Computed values

Rb2OsBr5Cl [I4mm] by r2SCAN+rVV10 → number of 3p electrons per chlorine atom in filled states 5.4, mean energy of the filled chlorine 3p states measured from the valence band edge -3.63 eV
KSrF4 [I41/amd] by r2SCAN meta-GGA → number of 3p electrons per potassium atom in filled states 6.0, E$_{F}$-referenced center of mass of the occupied K 3p partial DOS -9.47 eV, number of 2p electrons per fluorine atom in filled states 5.6, E$_{F}$-referenced center of mass of the occupied F 2p partial DOS -1.57 eV
C$_{22}$H$_{34}$Co$_{2}$N$_{2}$O$_{20}$ [P$\bar{1}$] by r2SCAN+rVV10 → number of 2p electrons per carbon atom in filled states 2.4, mean energy of the filled carbon 2p states measured from the valence band edge -6.20 eV, number of 2p electrons per oxygen atom in filled states 4.8, mean energy of the filled oxygen 2p states measured from the valence band edge -5.07 eV
Ga2 Hf1 Pd3 [P$\bar{3}$m1] by r2SCAN meta-GGA → number of 5d electrons per hafnium atom in filled states 2.8, E$_{F}$-referenced center of mass of the occupied Hf 5d partial DOS -3.23 eV, number of 4d electrons per palladium atom in filled states 9.2, E$_{F}$-referenced center of mass of the occupied Pd 4d partial DOS -3.89 eV, number of 4s electrons per gallium atom in filled states 1.1, E$_{F}$-referenced center of mass of the occupied Ga 4s partial DOS -7.43 eV
Hf2 Mg2 O7 Sr1 [I4/mmm] by r2SCAN meta-GGA → number of 5d electrons per hafnium atom in filled states 1.8, mean energy of the filled hafnium 5d states measured from the valence band edge -3.41 eV, number of 2p electrons per oxygen atom in filled states 5.2, mean energy of the filled oxygen 2p states measured from the valence band edge -2.38 eV
Al1 B6 O18 Sc1 Sr6 [R$\bar{3}$] by r2SCAN meta-GGA → number of 3d electrons per scandium atom in filled states 1.1, mean energy of the filled scandium 3d states measured from the valence band edge -2.95 eV, number of 3p electrons per aluminum atom in filled states 0.7, mean energy of the filled aluminum 3p states measured from the valence band edge -4.92 eV, number of 2p electrons per boron atom in filled states 1.0, mean energy of the filled boron 2p states measured from the valence band edge -4.09 eV
N6 Pa3 Sc1 [Cmc2$_{1}$] by r2SCAN meta-GGA → number of 3d electrons per scandium atom in filled states 1.4, mean energy of the filled scandium 3d states measured from the valence band edge -2.26 eV, number of 6d electrons per protactinium atom in filled states 1.9, mean energy of the filled protactinium 6d states measured from the valence band edge -3.08 eV, number of 5f electrons per protactinium atom in filled states 1.5, mean energy of the filled protactinium 5f states measured from the valence band edge -1.59 eV
Ac2 K3 Te6 Y1 [C2/m] by r2SCAN+rVV10 → number of 3p electrons per potassium atom in filled states 6.0, mean energy of the filled potassium 3p states measured from the valence band edge -13.41 eV, number of 4d electrons per yttrium atom in filled states 1.7, number of 6d electrons per actinium atom in filled states 1.9, number of 5f electrons per actinium atom in filled states 0.4, mean energy of the filled actinium 5f states measured from the valence band edge -1.92 eV
Sr2Ag4BiSb3 [P-4m2] by r2SCAN+rVV10 → number of 4d electrons per silver atom in filled states 9.8, E$_{F}$-referenced center of mass of the occupied Ag 4d partial DOS -5.10 eV, number of 6s electrons per bismuth atom in filled states 1.9, E$_{F}$-referenced center of mass of the occupied Bi 6s partial DOS -11.17 eV, number of 6p electrons per bismuth atom in filled states 3.6, E$_{F}$-referenced center of mass of the occupied Bi 6p partial DOS -3.19 eV
C$_{3}$H$_{4}$BN$_{2}$Cl$_{3}$ [P$\bar{1}$] by r2SCAN+rVV10 → number of 2p electrons per nitrogen atom in filled states 3.6, mean energy of the filled nitrogen 2p states measured from the valence band edge -6.05 eV, number of 3p electrons per chlorine atom in filled states 5.3, mean energy of the filled chlorine 3p states measured from the valence band edge -1.99 eV
Ta3 W1 [Immm] by r2SCAN meta-GGA → number of 5d electrons per tantalum atom in filled states 4.0, E$_{F}$-referenced center of mass of the occupied Ta 5d partial DOS -1.95 eV, number of 5d electrons per tungsten atom in filled states 5.0, E$_{F}$-referenced center of mass of the occupied W 5d partial DOS -2.00 eV
CuSO4·H2O [P-1] by r2SCAN+U → number of 3d electrons per copper atom in filled states 9.2, mean energy of the filled copper 3d states measured from the valence band edge -3.13 eV, number of 1s electrons per hydrogen atom in filled states 0.4, mean energy of the filled hydrogen 1s states measured from the valence band edge -7.50 eV, number of 3p electrons per sulfur atom in filled states 1.2, mean energy of the filled sulfur 3p states measured from the valence band edge -6.26 eV